{"compound": "Ge(SO4)2", "space_group": "C2/c", "method": "r²SCAN+rVV10", "linear strain along a (%) per 1% increase in volume": 0.24, "percentage b-axis strain at 1% volumetric strain": 0.53, "linear strain along c (%) per 1% increase in volume": 0.01}
{"compound": "WSe2", "space_group": "P63mc", "method": "r²SCAN+rVV10", "electron effective mass in the ab plane [m0]": 0.63, "electron effective mass along c [m0]": 0.47}
{"compound": "ordered Zn0.5Hg0.5S", "space_group": "P-4m2", "method": "DFT-HSE06", "computed bandgap energy [eV]": 1.39}
{"compound": "BaZn", "space_group": "Pm-3m", "method": "DFT-r2SCAN", "V/N [Å³ per atom]": 34.0}